DFT results

compound & symmetry & theory & result \\
\hline
Al$_{2}$Pd$_{2}$Mg & P$\bar{3}$m1, no. 164 & r2SCAN & energy above hull (E$_{hull}$) 61 meV atom⁻¹; atomization energy per atom 4.13 eV per atom; electronic density of states at the Fermi level N(E$_{F}$) 0.35 per eV per atom; band value of the electronic specific heat coefficient 4.10 mJ/(mol K²); theoretical density 5.80 g cm⁻³ \\
Al$_{4}$Ga$_{2}$PdY & P4/mmm, no. 123 & r2SCAN & energy above hull (E$_{hull}$) 0.0 meV atom⁻¹; atomization energy per atom 4.12 eV per atom; electronic density of states at the Fermi level N(E$_{F}$) 0.18 per eV per atom; band value of the electronic specific heat coefficient 3.36 mJ/(mol K²); theoretical density 5.08 g cm⁻³ \\
InHgBa$_{4}$ & P4/mmm, no. 123 & r2SCAN & energy above hull (E$_{hull}$) 13 meV atom⁻¹; atomization energy per atom 2.26 eV per atom; electronic density of states at the Fermi level N(E$_{F}$) 0.62 per eV per atom; band value of the electronic specific heat coefficient 8.82 mJ/(mol K²); theoretical density 5.07 g cm⁻³; energy of formation including the spin-orbit interaction -0.446 eV per atom \\
Co$_{2}$CrTi & P4/mmm, no. 123 & r2SCAN & energy above hull (E$_{hull}$) 5 meV atom⁻¹; atomization energy per atom 4.60 eV per atom; electronic density of states at the Fermi level N(E$_{F}$) 0.32 per eV per atom; band value of the electronic specific heat coefficient 3.04 mJ/(mol K²); theoretical density 7.28 g cm⁻³ \\
Pt$_{3}$LaGe$_{2}$ & C2/m, no. 12 & r2SCAN & energy above hull (E$_{hull}$) 14 meV atom⁻¹; atomization energy per atom 5.71 eV per atom; electronic density of states at the Fermi level N(E$_{F}$) 0.51 per eV per atom; band value of the electronic specific heat coefficient 7.20 mJ/(mol K²); theoretical density 12.96 g cm⁻³; energy of formation including the spin-orbit interaction -0.895 eV per atom \\
Zn$_{2}$CuRh$_{3}$Mg$_{3}$ & P$\bar{6}$2m, no. 189 & r2SCAN & energy above hull (E$_{hull}$) 78 meV atom⁻¹; atomization energy per atom 3.49 eV per atom; electronic density of states at the Fermi level N(E$_{F}$) 0.31 per eV per atom; band value of the electronic specific heat coefficient 6.66 mJ/(mol K²); theoretical density 7.38 g cm⁻³ \\
ZrNp$_{2}$Na$_{3}$S$_{6}$ & C2/m, no. 12 & r2SCAN & energy above hull (E$_{hull}$) 27 meV atom⁻¹; atomization energy per atom 4.79 eV per atom; electronic density of states at the Fermi level N(E$_{F}$) 0.27 per eV per atom; band value of the electronic specific heat coefficient 7.8 mJ/(mol K²); theoretical density 5.05 g cm⁻³; energy of formation including the spin-orbit interaction -1.811 eV per atom \\
Mg5InGa4 & P4/mmm & r2SCAN & energy above hull (E$_{hull}$) 52 meV atom⁻¹; atomization energy per atom 2.34 eV per atom; electronic density of states at the Fermi level N(E$_{F}$) 0.34 per eV per atom; band value of the electronic specific heat coefficient 8.1 mJ/(mol K²); theoretical density 4.39 g cm⁻³ \\
Bi$_{4}$La$_{4}$O$_{3}$S$_{8}$F & I$\bar{4}$2m, no. 121 & r2SCAN+rVV10 & energy above hull (E$_{hull}$) 2 meV atom⁻¹; atomization energy per atom 5.10 eV per atom; electronic density of states at the Fermi level N(E$_{F}$) 0.19 per eV per atom; band value of the electronic specific heat coefficient 8.8 mJ/(mol K²); theoretical density 6.41 g cm⁻³; energy of formation including the spin-orbit interaction -2.010 eV per atom \\
Sr$_{2}$SbAs$_{2}$ & P4/mbm, no. 127 & r2SCAN+rVV10 & energy above hull (E$_{hull}$) 107 meV atom⁻¹; atomization energy per atom 3.51 eV per atom; electronic density of states at the Fermi level N(E$_{F}$) 0.56 per eV per atom; band value of the electronic specific heat coefficient 6.65 mJ/(mol K²); theoretical density 5.39 g cm⁻³; energy of formation including the spin-orbit interaction -0.953 eV per atom \\
Mg2Ag6Al & P42/mnm & r2SCAN & energy above hull (E$_{hull}$) 2 meV atom⁻¹; atomization energy per atom 2.82 eV per atom; electronic density of states at the Fermi level N(E$_{F}$) 0.22 per eV per atom; band value of the electronic specific heat coefficient 4.68 mJ/(mol K²); theoretical density 7.79 g cm⁻³ \\
BiNi2Te3 & C2/m & r2SCAN+rVV10 & energy above hull (E$_{hull}$) 0.0 meV atom⁻¹; atomization energy per atom 3.54 eV per atom; electronic density of states at the Fermi level N(E$_{F}$) 0.35 per eV per atom; band value of the electronic specific heat coefficient 4.98 mJ/(mol K²); theoretical density 8.38 g cm⁻³; energy of formation including the spin-orbit interaction -0.216 eV per atom \\